crystal & space group & method & result \\
\hline
TiNb2Ir & P42/mmc & r2SCAN meta-GGA & magnitude of the Ti spin magnetic moment with spin-orbit coupling 0.35 μB \\
Rb$_{2}$BaPaSe$_{4}$ & P2/m & r2SCAN+rVV10 & magnitude of the Pa spin magnetic moment with spin-orbit coupling 0.90 μB \\
Rb2KNpCl6 & P21/c & r2SCAN+rVV10 & magnitude of the Np spin magnetic moment with spin-orbit coupling 3.55 μB; net spin moment μ$_{S}$ from a spin-orbit calculation 3.88 μB per formula unit \\
K$_{4}$Ac$_{3}$PuO$_{8}$ & R$\bar{3}$m & r2SCAN+U & magnitude of the Pu spin magnetic moment with spin-orbit coupling 4.31 μB; net spin moment μ$_{S}$ from a spin-orbit calculation 4.86 μB per formula unit \\
Rb$_{4}$CmF$_{10}$ & P$\bar{1}$ & r2SCAN meta-GGA & Cm-site μ$_{spin}$ magnitude (incl. SO coupling) 4.72 μB \\
USeBr & P$\bar{1}$ & r2SCAN+rVV10 & magnitude of the U spin magnetic moment with spin-orbit coupling 2.61 μB; net spin moment μ$_{S}$ from a spin-orbit calculation 2.89 μB per formula unit \\
Ra$_{3}$Nb$_{2}$VO$_{9}$ & P$\bar{3}$m1 & r2SCAN+U & magnitude of the V spin magnetic moment with spin-orbit coupling 2.12 μB \\
Yb2Os2O7 & Imma & r2SCAN meta-GGA & magnitude of the Yb spin magnetic moment with spin-orbit coupling 0.57 μB; net spin moment μ$_{S}$ from a spin-orbit calculation 1.65 μB per formula unit \\
BaSrCrSnO6 & F-43m & r2SCAN+U & magnitude of the Cr spin magnetic moment with spin-orbit coupling 1.73 μB; net spin moment μ$_{S}$ from a spin-orbit calculation 2.00 μB per formula unit \\
MnIrO$_{4}$ & Cmmm & r2SCAN+U & magnitude of the Mn spin magnetic moment with spin-orbit coupling 3.07 μB; magnitude of the Ir spin magnetic moment with spin-orbit coupling 0.52 μB; net spin moment μ$_{S}$ from a spin-orbit calculation 2.22 μB per formula unit \\
chromium monouranate & Pbcn & r2SCAN+U & magnitude of the Cr spin magnetic moment with spin-orbit coupling 2.39 μB; magnitude of the U spin magnetic moment with spin-orbit coupling 0.90 μB; net spin moment μ$_{S}$ from a spin-orbit calculation 3.93 μB per formula unit \\
TaFe4Cu & F-43m & r2SCAN meta-GGA & magnitude of the Ta spin magnetic moment with spin-orbit coupling 0.76 μB; magnitude of the Fe spin magnetic moment with spin-orbit coupling 2.30 μB; net spin moment μ$_{S}$ from a spin-orbit calculation 7.75 μB per formula unit \\
Sr3YbMn2O8 & Amm2 & r2SCAN+U & magnitude of the Yb spin magnetic moment with spin-orbit coupling 0.56 μB; magnitude of the Mn spin magnetic moment with spin-orbit coupling 2.93 μB; net spin moment μ$_{S}$ from a spin-orbit calculation 6.11 μB per formula unit \\
MoMn$_{3}$Pt$_{12}$ & P4/mmm & r2SCAN meta-GGA & magnitude of the Mo spin magnetic moment with spin-orbit coupling 0.58 μB; magnitude of the Mn spin magnetic moment with spin-orbit coupling 4.10 μB; net spin moment μ$_{S}$ from a spin-orbit calculation 14.80 μB per formula unit \\
Rb$_{3}$Pa$_{3}$TiS$_{8}$ & R$\bar{3}$m & r2SCAN+rVV10 & magnitude of the Pa spin magnetic moment with spin-orbit coupling 0.96 μB; magnitude of the Ti spin magnetic moment with spin-orbit coupling 1.25 μB \\
K$_{2}$ReBr$_{4}$Cl$_{2}$ & C2/m & r2SCAN+rVV10 & magnitude of the Re spin magnetic moment with spin-orbit coupling 1.78 μB \\
Ac$_{2}$MnCrO$_{6}$ & Cmmm & r2SCAN+U & magnitude of the Mn spin magnetic moment with spin-orbit coupling 3.28 μB; magnitude of the Cr spin magnetic moment with spin-orbit coupling 2.41 μB \\
Cs2PuI6 & Fm-3m & r2SCAN+rVV10 & magnitude of the Pu spin magnetic moment with spin-orbit coupling 4.10 μB \\
CuZrI$_{6}$ & C2 & r2SCAN+rVV10 & magnitude of the Cu spin magnetic moment with spin-orbit coupling 0.32 μB \\
CrTa2O5N & P21 & r2SCAN+U & magnitude of the Cr spin magnetic moment with spin-orbit coupling 2.43 μB \\
Yb2O2Se & P-3m1 & r2SCAN meta-GGA & magnitude of the Yb spin magnetic moment with spin-orbit coupling 0.74 μB; net spin moment μ$_{S}$ from a spin-orbit calculation 1.60 μB per formula unit \\
Ca3La2Au2 & C2/m & r2SCAN meta-GGA & magnitude of the La spin magnetic moment with spin-orbit coupling 0.19 μB \\
MnAg$_{2}$Au$_{8}$ & C2/m & r2SCAN meta-GGA & magnitude of the Mn spin magnetic moment with spin-orbit coupling 4.33 μB; net spin moment μ$_{S}$ from a spin-orbit calculation 4.48 μB per formula unit \\
Gd$_{2}$TeSe$_{2}$ & Immm & r2SCAN+rVV10 & magnitude of the Gd spin magnetic moment with spin-orbit coupling 6.97 μB \\
MnPd$_{3}$Pt$_{4}$ & C2/m & r2SCAN meta-GGA & magnitude of the Mn spin magnetic moment with spin-orbit coupling 4.11 μB \\
K$_{2}$BiCrSe$_{4}$ & P2/m & r2SCAN+rVV10 & magnitude of the Cr spin magnetic moment with spin-orbit coupling 3.02 μB \\
Ni$_{3}$Ir$_{2}$ & R$\bar{3}$m & r2SCAN meta-GGA & magnitude of the Ni spin magnetic moment with spin-orbit coupling 0.92 μB; magnitude of the Ir spin magnetic moment with spin-orbit coupling 0.43 μB; net spin moment μ$_{S}$ from a spin-orbit calculation 3.42 μB per formula unit \\
TiFePtZn & F$\bar{4}$3m & r2SCAN meta-GGA & magnitude of the Fe spin magnetic moment with spin-orbit coupling 2.59 μB \\
K$_{3}$Mg$_{2}$PuCl$_{9}$ & C2/m & r2SCAN+rVV10 & magnitude of the Pu spin magnetic moment with spin-orbit coupling 5.22 μB; net spin moment μ$_{S}$ from a spin-orbit calculation 5.85 μB per formula unit \\
Sc$_{3}$Co$_{2}$Sn$_{4}$ & C2/m & r2SCAN meta-GGA & magnitude of the Co spin magnetic moment with spin-orbit coupling 1.37 μB \\
AcCoGeH & P4/nmm & r2SCAN meta-GGA & magnitude of the Co spin magnetic moment with spin-orbit coupling 1.19 μB \\
Ac2NiNpO8 & P-1 & r2SCAN+U & magnitude of the Ni spin magnetic moment with spin-orbit coupling 0.86 μB; net spin moment μ$_{S}$ from a spin-orbit calculation 1.00 μB per formula unit \\